According to GAM, Mg2CuF8 (C2/m, no. 12) (remark: another spin order may be lower) has a total spin moment of 1.00 μB/formula unit. According to r2SCAN, BaSrZr2N4 (R-3m) has a net moment per formula unit of 0.00 μB. According to r2SCAN, Mn9Co3O16 (P-4m2) (remark: another spin order may be lower) has a total magnetic moment of 1.99 μB per formula unit. At the r²SCAN+rVV10 level, Cs2AgRuCl6 (Fm-3m, no. 225) shows a magnetic moment of 0.00 μB per formula unit. At the HSE06 level, BaCuSnF6 (C2) (remark: another spin order may be lower) shows a net magnetic moment of 1.00 μB/formula unit. According to r2SCAN, ThBe13 (Fm-3c, no. 226) has a total magnetic moment per formula unit of 0.00 μB. According to r2SCAN, Sc6Ga2O (Fm-3m) has a total magnetic moment of 3.67 μB per formula unit. According to r2SCAN, CaNiF6 (R-3, no. 148) has a magnetic moment of 0.00 μB/formula unit. At the r2SCAN level, ScNiC2 (Amm2) shows a total magnetic moment per formula unit of 0.00 μB. According to LDA, Ca3Ru(CN)4 (P-1, no. 2) has a magnetic moment of 0.00 μB per formula unit. According to r²SCAN+rVV10, Cu3Hf3S8 (R-3m, no. 166) has a net magnetic moment of 0.00 μB/formula unit. According to r2SCAN, BaHfZr5Pb (Cmcm, no. 63) has a net moment of 0.00 μB/formula unit.